Calculated properties

Q: What does SG4 give for LaAuGe$_2$ (lanthanum gold germanide) (space group R$\bar{3}$m) (remark: doubtful)?
A: The Drude ħω_p (rms average over x, y and z) is 3.260 eV, the Drude ħω_p (ab-plane component) is 3.397 eV and the ħω_p,c is 2.968 eV.

Q: What does r²SCAN give for LaRu$_2$BGe$_2$ (space group P4/mmm)?
A: The Drude ħω_p (rms average over x, y and z) is 4.010 eV, the Drude ħω_p (ab-plane component) is 3.562 eV, the ħω_p,c is 4.783 eV, the ρ × λ (directional average) is 16.36 10⁻¹⁶ Ω m², the resistivity–mean free path product in the basal plane is 19.63 10⁻¹⁶ Ω m² and the ρλ figure of merit for c-axis transport is 12.27 10⁻¹⁶ Ω m².

Task: estimate the GGA-PBEsol result for intermetallic VPd (space group P4/nmm).
Answer: Drude ħω_p (rms average over x, y and z) 4.904 eV, Drude ħω_p (ab-plane component) 5.521 eV, ρ × λ (directional average) 8.434 10⁻¹⁶ Ω m², resistivity–mean free path product in the basal plane 6.600 10⁻¹⁶ Ω m² and ρλ figure of merit for c-axis transport 18.98 10⁻¹⁶ Ω m²